Simulation summary

1. amorphous As$_{29}$Sb$_{33}$S$_{38}$: r2SCAN+rVV10 (remark: a learned potential made the glass) density 4.445 g/cm³, Young's modulus 21.932 GPa, mean coordination 2.673, mean bond length 2.531 Å, formation energy -0.060 eV/atom
2. amorphous Ga$_{19}$Ge$_{49}$Se$_{32}$: r2SCAN+rVV10 (remark: a learned potential made the glass) density 5.004 g/cm³, Young's modulus 60.059 GPa, mean coordination 3.563, mean bond length 2.475 Å, formation energy -0.148 eV/atom
3. orthorhombic TaAlIr$_{3}$ [Cmcm, no. 63]: DFT (r2SCAN) density 17.47 g/cm³, mean distance to the nearest neighbour 2.639 Å, lattice constant a 4.060 Å, lattice constant b 18.12 Å, lattice constant c 4.055 Å, mean distance from the Ir site to its first shell of neighbours 2.870 Å
4. Mn2TeCl2 [P63/mmc]: r2SCAN+rVV10 density 4.37 g/cm³, cohesive energy 3.56 eV/atom
5. orthorhombic Rb$_{4}$Cu$_{7}$Se$_{7}$ [C222$_{1}$, no. 20]: r2SCAN+rVV10 density 4.06 g/cm³, cohesive energy 3.38 eV/atom, states at Fermi level 0.253 per eV per atom
6. triclinic Mg$_{9}$V$_{10}$O$_{24}$ [P-1, no. 2]: r2SCAN+U density 4.07 g/cm³, energy above competing phases 87 meV/atom
7. hexagonal CuAl$_{6}$Si$_{2}$ [P-62m, no. 189]: DFT (r2SCAN) density 3.348 g/cm³, mean distance to the nearest neighbour 2.518 Å, lattice constant a 6.572 Å, lattice constant c 3.734 Å, mean distance from the Cu site to its 9 nearest neighbours 2.511 Å
8. Mg2VO4 [I41/amd]: r2SCAN+U density 3.76 g/cm³, energy above competing phases 43 meV/atom [experiment: Mg2VO4 (spinel, Fd-3m): density 3.66 g/cm³ (X-ray density)]
9. trigonal Ta$_{7}$C$_{6}$Bi$_{2}$ [P-3m1, no. 164]: DFT (r2SCAN) density 13.65 g/cm³, energy above competing phases 97 meV/atom, cohesive energy 7.58 eV/atom, states at Fermi level 0.42 per eV per atom
10. Ba3Ti3O8 [P-1]: r2SCAN+U density 5.72 g/cm³, energy above competing phases 23 meV/atom
11. amorphous Fe$_{44}$Co$_{37}$B$_{19}$: DFT (r2SCAN) (remark: a learned potential made the glass) density 7.821 g/cm³, mean coordination 12.305, mean bond length 2.449 Å, formation energy 0.005 eV/atom
12. cubic K$_{2}$MgNiF$_{6}$ [Fm-3m, no. 225]: r2SCAN+U density 3.58 g/cm³
13. orthorhombic La$_{2}$Ga$_{2}$AlN$_{5}$ [Pnma, no. 62], no spin: DFT (r2SCAN) density 5.96 g/cm³, cohesive energy 5.23 eV/atom
14. amorphous Ag$_{10}$Se$_{90}$ (at.%): r2SCAN+rVV10 (remark: a learned potential made the glass) density 4.84 g/cm³
15. orthorhombic Ti$_{5}$C$_{4}$N [Cmcm, no. 63]: DFT (r2SCAN) density 5.01 g/cm³, energy above competing phases -1 meV/atom, cohesive energy 7.07 eV/atom, states at Fermi level 0.19 per eV per atom
16. tetragonal HfTi$_{3}$Mn$_{4}$ [P4/mmm, no. 123]: DFT (r2SCAN) density 7.23 g/cm³
17. tetragonal Ta$_{5}$Se$_{2}$ [I4/mmm, no. 139]: r2SCAN+rVV10 density 13.42 g/cm³, energy above competing phases 1 meV/atom, cohesive energy 7.19 eV/atom, states at Fermi level 0.60 per eV per atom
18. orthorhombic BaTiV$_{2}$O$_{6}$ [Cmc2$_{1}$, no. 36]: r2SCAN+U density 4.39 g/cm³, energy above competing phases 50 meV/atom
19. orthorhombic Si$_{5}$B$_{11}$C$_{5}$P$_{11}$ [Pmm2, no. 25]: r2SCAN+rVV10 density 3.06 g/cm³, energy above competing phases 47 meV/atom, cohesive energy 5.74 eV/atom
20. MgInGaTe4 [I-4]: DFT (r2SCAN) density 4.99 g/cm³, energy above competing phases 0 meV/atom, cohesive energy 2.91 eV/atom
21. monoclinic NaFeAs$_{2}$O$_{7}$ [C2, no. 5]: r2SCAN+U density 4.19 g/cm³, energy above competing phases -12 meV/atom
22. amorphous Fe$_{54}$Co$_{18}$Ta$_{18}$B$_{10}$: DFT (r2SCAN) (remark: a learned potential made the glass) density 10.2 g/cm³
23. tetragonal BeZnTe$_{2}$ [P-4m2, no. 115]: DFT (r2SCAN) density 5.359 g/cm³, mean distance to the nearest neighbour 2.517 Å, mean distance from Zn to its 4 nearest neighbours 2.622 Å, mean distance from Be to its 4 nearest neighbours 2.482 Å
24. MoAlB MAB phase: DFT-PBEsol density 6.46 g/cm³, states at Fermi level 0.24 per eV per atom [experiment: density 6.373 g/cm³]
25. Y2PtSe4 [P21/m]: r2SCAN+rVV10 density 6.74 g/cm³, energy above competing phases 98 meV/atom, cohesive energy 5.24 eV/atom
26. oP10-iron tetraboride: DFT (r2SCAN) density 4.63 g/cm³, energy above competing phases 14 meV/atom, cohesive energy 5.96 eV/atom, states at Fermi level 0.29 per eV per atom
27. Bi3SbTe2 [C2/c]: rev-vdW-DF2 density 8.41 g/cm³, states at Fermi level 0.61 per eV per atom
28. monoclinic RbKNaGaCl$_{6}$ [P2$_{1}$, no. 4]: DFT (r2SCAN) density 2.61 g/cm³, energy above competing phases 88 meV/atom, cohesive energy 3.16 eV/atom
29. gamma-GeSi$_{2}$N$_{4}$: DFT (r2SCAN) density 5.00 g/cm³, energy above competing phases 99 meV/atom, cohesive energy 5.42 eV/atom
30. orthorhombic HgTe (mercuric telluride) [Pmma, no. 51]: r2SCAN+rVV10 density 7.76 g/cm³, energy above competing phases 69 meV/atom, cohesive energy 1.72 eV/atom, states at Fermi level 0.01 per eV per atom [experiment: HgTe (F-43m): density 8.079 g/cm³ (single crystal, 290 K), cohesive energy 1.6 eV per atom (298 K)]
31. amorphous (Al$_{2}$O$_{3}$)$_{0.279}$(HfO$_{2}$)$_{0.529}$(La$_{2}$O$_{3}$)$_{0.191}$: r2SCAN+rVV10 (remark: a learned potential made the glass) density 6.45 g/cm³
32. Pt3HgCd2 [Cmcm]: DFT (r2SCAN) density 16.26 g/cm³, cohesive energy 3.55 eV/atom, states at Fermi level 0.25 per eV per atom